We ran DFT-r2SCAN on Fr₂KZnF₆ in Fm3̄m, cubic and found that its wavelength (dip in reflectance) is 420 nm and its reflectance (dip in reflectance) is 0.0 %. When SrGa in Pnma is calculated with DFT-r2SCAN, the field gradient Vzz (Sr) is 4.80 ×10²¹ V/m², the field gradient's asymmetry (Sr) is 0.87, the quadrupole coupling size (Sr) is 35.4 MHz, the highest NQR line (Sr) is 5.52 MHz, the field gradient Vzz (Ga) is -3.41 ×10²¹ V/m² and the field gradient's asymmetry (Ga) is 0.99. When ZrSn₃Se₈ in P2/m, monoclinic is calculated with r2SCAN+D3(BJ), the volume is 26.3 Å³/atom. When KICl₂ in R3̄m, rhombohedral is calculated with DFT-r2SCAN, the lowest optical phonon at the zone centre (negative if imaginary) is 16.56 cm⁻¹. When GeS₂ in Fdd2, orthorhombic is calculated with DFT-r2SCAN, the static dielectric constant is 6.2. We ran MEAM (force field) on NiAl₃ in C2/m, monoclinic ([100] axis strained uniaxially by -1%) (remark: doubtful: it relaxed to a cell whose proportions differ from the given one's by over 8%; without LO-TO splitting) and found that its highest zone-center phonon is 387 cm-1. When CaFe₂O₄ in Cmcm, orthorhombic (600 K) is calculated with r2SCAN+U, the median free path (heat carriers) is 7.5 nm, the median speed (heat carriers) is 3.8 km/s and the median lifetime (heat carriers) is 1.8 ps. We ran DFT-HSE06 on S vacancy in Al2CS in P-4m2 (remark: further charges may be stable) and found that its transition level above valence band (+2/+1) is 0.83 eV and its transition level below conduction band (+2/+1) is 0.35 eV. When a-Si₈B₉C₇₈N₅ (density 3.133 g/cm³) is calculated with r2SCAN+rVV10 (remark: a learned potential made the glass; the glass is under strong stress), the pressure is 10.6 GPa. We ran DFT-r2SCAN on Ag₃Mg₂PtO₆ in C2/m, monoclinic (300 K) and found that its median free path (heat carriers) is 96 nm, its median speed (heat carriers) is 2.9 km/s and its median lifetime (heat carriers) is 32 ps. When V₁₀Ge₅C₆ in P6̄m2, hexagonal is calculated with DFT-r2SCAN, the magnetic moment is 0.00 μB/atom. When an Y₂Ge₅(114) slab in Pmmn, orthorhombic is calculated with DFT-r2SCAN, the surface energy is 0.91 J/m2. We ran DFT-PBEsol on a TiCo₂P₂(112̄0) slab in P3̄m1, trigonal (7.2 Å thick) and found that its density of states within about 0.2 eV of the Fermi level is 1.046 states/eV per atom. When Sr₂MnHfS₅ in Cmc2₁, orthorhombic (600 K) is calculated with DFT-r2SCAN, the median speed (heat carriers along the worst direction) is 1.4 km/s and the median lifetime (heat carriers along the worst direction) is 8.1 ps. We ran DFT-r2SCAN on Ca2Ir4ZnP3 in P-4m2 (remark: metallic, and in good metals electrons carry most of the heat) and found that its bulk over shear modulus is 2.83, its longitudinal sound speed is 4.98 km/s, its transverse sound speed is 2.44 km/s, its mean sound speed is 2.74 km/s, its Debye temperature is 322 K and its minimum lattice thermal conductivity is 0.85 W/(m K). When catamarcaite Cu₆GeWS₈ (600 K) is calculated with DFT-r2SCAN, the frequency below which heat is carried in 100 nm grains (50%) is 40 cm-1 and the frequency below which heat is carried in 100 nm grains (90%) is 59 cm-1. When electrons in hexagonal GeSb4Te7 in P-3m1 is calculated with HSE06 + spin-orbit coupling, the Seebeck coefficient at 600 K (doping 1e+19 per cm³) is -184 μV/K and the Seebeck coefficient at 600 K (doping 1e+20 per cm³) is -101 μV/K. We ran DFT-PBEsol on Sn₂GeSiO₈ in Cmmm, orthorhombic and found that its static dielectric constant is 13.6. When V5W2Fe in I4/mmm is calculated with DFT-r2SCAN, the log moment slope with log volume is 5.14 and the hydrostatic bulk modulus is 176 GPa. We ran r2SCAN+U on Co₄TeO₈ in P1̄, triclinic and found that its hole mass (at 3° from [110]) is 1.6 m_e, its hole mass (at 2° from [1−10]) is 2.5 m_e and its hole mass (at 2° from the normal to the ab plane) is 15 m_e. When S(Br) (site 1 of 2) in KTlPb₂Br₆ in R3, rhombohedral (site fraction 1/18) is calculated with DFT-HSE06, the lattice constant a is 8.013 Å, the lattice constant c is 20.69 Å, the mean distance from the doped site to its 4 nearest neighbours is 2.943 Å and the change in volume per atom is -2.044 %. When Hg₃UTe₂Cl₆ in P2₁/c, monoclinic is calculated with r2SCAN+rVV10, the band centre from the valence band top (filled shells, Te 5s) is -11.51 eV, the electrons per atom (filled shells, Te 5p) is 4.4, the band centre from the valence band top (filled shells, Te 5p) is -2.74 eV, the electrons per atom (filled shells, Cl 3p) is 5.4 and the band centre from the valence band top (filled shells, Cl 3p) is -3.17 eV. We ran r2SCAN+rVV10 on a-Hf₀.₇₁Al₀.₂₉O₀.₇₆N₀.₇₃ (remark: a learned potential made the glass) and found that its mean Born charge (Al) is 2.94 e, its mean Born charge (Hf) is 4.74 e, its mean Born charge (N) is -3.14 e and its mean Born charge (O) is -2.54 e. We ran DFT-HSE06 on Heusler NbRu₂Al ([111] axis strained uniaxially by +1.5%) and found that its energy relative to the unstrained cell is 3.643 meV/atom and its uniaxial stress, positive in tension is 5.336 GPa. We ran rVV10 on AlGeTe3 in P-31m and found that its formation energy is -0.21 eV/atom. When S substituting for N in Ti4C3N in Pm-3m (1 in 4) is calculated with DFT (LDA) (remark: doubtful: it includes the strain energy of another functional's geometry), the substitution energy is 2.37 eV. When TlMnScBr₆ in P3̄1c, trigonal is calculated with DFT-HSE06, the calculated band gap is 3.67 eV. We ran DFT-r2SCAN on tetrahedrite Cu₁₂Sb₄S₁₃ and found that its field gradient Vzz (Sb) is -23.6 ×10²¹ V/m², its field gradient's asymmetry (Sb) is 0.00, its quadrupole coupling size (Sb) is 310 MHz and its highest NQR line (Sb) is 93.1 MHz. We ran Boltzmann equation in r2SCAN on In₄Te₃ in Pnnm, orthorhombic and found that its share of the lattice thermal conductivity that is tunnelling between modes at 300 K by the Boltzmann equation in r2SCAN is 17.25 %, its ratio of the lattice thermal conductivity in r2SCAN at 300 K in the best direction to that in the worst is 2.37, its lattice thermal conductivity in r2SCAN at 300 K in the worst direction is 0.37 W/(m K), its mean width of the phonons, as a share of their frequency, in r2SCAN at 300 K is 3.8 % and its mean lattice thermal conductivity at 300 K by the Boltzmann equation in r2SCAN is 0.60 W/(m K). We ran r2SCAN, initial state alone on NbW9 in P2/m (element: W) and found that its mean initial-state estimate of the W 4f7/2 binding energy is 31.26 eV and its range of the initial-state estimates of W 4f7/2 over the sites is 0.25 eV. We ran r2SCAN+U+rVV10 on SrMnCl₆ in C2/c, monoclinic and found that its Curie temperature is 20 K, its mean field temperature is 29 K, its Curie Weiss temperature is 29 K, its magnon bandwidth is 9.5 meV, its spin wave stiffness is 31 meV Å² and its exchange stiffness is 0.19 pJ/m. We ran DFT-r2SCAN on a SrTl electrode on a-HfO₂ (remark: a learned potential made the glass) and found that its work function of the parted electrode is 2.566 eV and its unrelaxed work of separation is 2.074 J/m².